Q: What does HSE06 + spin-orbit coupling give for CB electrons in hexagonal AlBa$_2$InO$_5$ in P6$_3$/mmc?
A: The highest power factor over relaxation time (300 K) is 2.9 ×10¹⁰ W/(m K² s), the highest power factor over relaxation time (600 K) is 7.5 ×10¹⁰ W/(m K² s) and the highest power factor over relaxation time (900 K) is 12 ×10¹⁰ W/(m K² s).

Task: estimate the HSE06 result for hole transport in rhombohedral ErKO$_2$ in R$\bar{3}$m.
Answer: highest power factor over relaxation time (300 K) 30 ×10¹⁰ W/(m K² s), highest power factor over relaxation time (600 K) 53 ×10¹⁰ W/(m K² s) and highest power factor over relaxation time (900 K) 63 ×10¹⁰ W/(m K² s)

Q: What does HSE06 + spin-orbit coupling give for CB electrons in 2H delafossite copper indium oxide?
A: The highest power factor over relaxation time (300 K) is 2.8 ×10¹⁰ W/(m K² s), the highest power factor over relaxation time (600 K) is 8.4 ×10¹⁰ W/(m K² s) and the highest power factor over relaxation time (900 K) is 15 ×10¹⁰ W/(m K² s).

Q: What does HSE06 + spin-orbit coupling give for holes in La3SbO7 in Cmcm?
A: The highest power factor over relaxation time (300 K) is 8.2 ×10¹⁰ W/(m K² s), the highest power factor over relaxation time (600 K) is 14 ×10¹⁰ W/(m K² s) and the highest power factor over relaxation time (900 K) is 16 ×10¹⁰ W/(m K² s).

Q: What does HSE06 + spin-orbit coupling give for electrons in Ag3AsO4 in P-43n?
A: The highest power factor over relaxation time (300 K) is 2.3 ×10¹⁰ W/(m K² s), the highest power factor over relaxation time (600 K) is 6.5 ×10¹⁰ W/(m K² s) and the highest power factor over relaxation time (900 K) is 12 ×10¹⁰ W/(m K² s).

Q: What does r2SCAN + spin-orbit coupling give for holes in Pb4Zr3TiO12 in I4mm?
A: The highest power factor over relaxation time (300 K) is 7.1 ×10¹⁰ W/(m K² s), the highest power factor over relaxation time (600 K) is 18 ×10¹⁰ W/(m K² s) and the highest power factor over relaxation time (900 K) is 31 ×10¹⁰ W/(m K² s).

Q: What does HSE06 + spin-orbit coupling give for electrons in Ba3Hf2Se7 in I4/mmm?
A: The highest power factor over relaxation time (300 K) is 5.8 ×10¹⁰ W/(m K² s), the highest power factor over relaxation time (600 K) is 14 ×10¹⁰ W/(m K² s) and the highest power factor over relaxation time (900 K) is 22 ×10¹⁰ W/(m K² s).

Q: What does r2SCAN + spin-orbit coupling give for hole transport in triclinic BiNbO$_6$Ti in P1?
A: The highest power factor over relaxation time (300 K) is 19 ×10¹⁰ W/(m K² s), the highest power factor over relaxation time (600 K) is 28 ×10¹⁰ W/(m K² s) and the highest power factor over relaxation time (900 K) is 32 ×10¹⁰ W/(m K² s).